First-principles data

MnC2N2S2 in C2/m, ferromagnetic alignment | r2SCAN+D3(BJ) | net magnetic moment μ 0.71 Bohr magnetons per atom
Pt3Sb in I4/mmm | r2SCAN | absorptive part ε2 of the interband dielectric function averaged from 800 to 2500 nm 25
FrLi5(BO3)2 in C2/c | r2SCAN | energy above the convex hull 0.0 meV per atom | crystal density 3.76 g/cm^3 | E_form (SOC) -2.358 eV/atom
MgAu2F8 in P2_1/c, (010) surface plane, F-terminated, with AuF2 (out of AuF3), F (out of AuF3) and Mg beneath, from the bulk band edges | HSE06 | surface IP 9.91 eV
SnFCl in P4/nmm | HSE06 | lowest zone-center optical phonon frequency (negative if imaginary) -95.75 cm^-1
tetrabromomethane phase II, under an applied pressure of 2 GPa | r2SCAN+D3(BJ) | directionally averaged hole effective mass (harmonic mean) 4.476 m0
Ba2Ag4Ga3Sn in P-4m2, Mössbauer hyperfine parameters of 119Sn | r2SCAN | tin isomer shift referenced to SnO2 or CaSnO3 2.12 mm/s | electric quadrupole splitting at the tin nucleus 1.30 mm/s | electric field gradient Vzz at Sn -15.7 ×10²¹ V/m² | (Vxx − Vyy)/Vzz at the Sn site 0.00
B1 strontium monoselenide | r2SCAN0 | computed band gap 4.03 eV; vs observed: band gap 3.81 eV (NaCl type, single crystal, 2 K, indirect, X conduction band to Γ valence band)
YAuZnGa2 in I-4m2 | r2SCAN | reflectance dip wavelength 530 nm | reflectance at the dip minimum 45 %
lutetium disilicate in P4_32_12, for T = 600 K | r2SCAN | third-order force as a percentage of the second-order force for classical thermal displacements 19 | 4ph percentage of the scattering rate of heat-carrying modes 8 | Wigner coherence term as a percentage of total κL 16
Nd2CoGe2 in C2/m | r2SCAN | volume per atom 21.9 Å3/atom
bismuth orthoniobate in Cmc2_1 | G0W0 from r2SCAN (with r2SCAN's spin-orbit coupling added) | computed smallest direct gap from G0W0 with spin-orbit coupling 4.16 eV | computed offset of the smallest direct gap above the band gap in G0W0 with SOC 0.59 eV
Li2PbMgO4 in I-4m2 | r2SCAN | heat of formation -1.92 eV/atom
ScAu3Al7 in R-3c | r2SCAN | average QTAIM atomic volume of Sc 12.6 Å^3 | average QTAIM atomic volume of Au 36.9 Å^3 | average QTAIM atomic volume of Al 9.8 Å^3
Au8Ga2Sn in C2/m | HSE06 | computed band gap 0.00 eV
InAl3N4 in Pmn2_1 | HSE06 | heat of formation -1.09 eV/atom
KSr2AsO in P4/mmm | rMS-RPBEl | directionally averaged hole effective mass (harmonic mean) 0.357 m0
TbMgCo4 in F-43m | r2SCAN | dNN(Co–Co) 2.48 angstrom | minimum magnesium–cobalt bond distance d_min 2.91 angstrom | minimum terbium–cobalt bond distance d_min 2.91 angstrom
CoOs3Si4 in R3, (10-11) surface plane | r2SCAN | surface energy 2.00 J m⁻²
PbHf3Si4O16 in P-4m2 | r2SCAN+rVV10 | net magnetic moment μ 0.00 Bohr magnetons per atom
CoPd in Pmma, at 20 GPa | HSE06 | volume per atom 12.6 Å3/atom
grossular (Ca3Al2Si3O12), Mn at the Al position (Mn_Al) | r2SCAN with HSE06 band edges | 300 K emission peak width (FWHM) for capture of a VBM hole by the -1 charge state 0.80 eV
HfGeSe in P4/nmm, electrons | r2SCAN + SOC (remark: The undoped crystal's own electrons and holes change the coefficient by 10 μV/K or more up to 10²⁰ per cm³ at 300 K, up to 10²¹ at 600 K and up to 10²¹ at 900 K, and the second set's often at heavier doping and lower temperature too. Those values, of which some even have their sign reversed, hang on the overlap, and on giving electrons and holes the same relaxation time. r2SCAN can close a real gap. HSE06 gives these bands no gap) | thermopower S with 1e+18 carriers/cm³ at 900 K 23 uV/K | thermopower S with 1e+19 carriers/cm³ at 900 K 23 uV/K | thermopower S with 1e+20 carriers/cm³ at 900 K 13 uV/K
Nb3Mo3PtAl in Pmm2 | TM | DOS within ~0.2 eV of EF 1.119 states/eV per atom
Sr2FeRhO6 in R-3 | r2SCAN+U | absorptive part ε2 of the interband dielectric function averaged from 800 to 2500 nm 2.2
M-type lutetium orthotantalate in C2/c, Ta 4f core electrons, reference: tantalum, in space group 229 | r2SCAN | core-electron binding energy (CEBE) measured from the VB top 23.42 eV | shift in binding energy 1.82 eV | initial-state shift -0.14 eV | final-state relaxation component of ΔBE 1.96 eV
V4AlC3 MAX phase in P6_3/mmc | r2SCAN | heat of formation -0.61 eV/atom
scandium(III) fluoride in P6/mmm | r2SCAN | average vibrational frequency of the scandium atoms 313 cm^-1 | average vibrational frequency of the fluorine atoms 270 cm^-1
HgTe in P3221, -1% biaxial strain in the (11-20) plane | PET-OMAD-S (machine-learned potential) | energy relative to the unstrained structure 1.105 meV per atom | mean biaxial stress (tension positive) -0.579 GPa
PdIr2F9 in P321 | r2SCAN | bulk elastic modulus 37 GPa
InAl5As3P3 in P3m1 | r2SCAN | lowest zone-center optical phonon frequency (negative if imaginary) 40.69 cm^-1
gallium(III) arsenate in P2_1/c | r2SCAN+rVV10 | bulk elastic modulus 229 GPa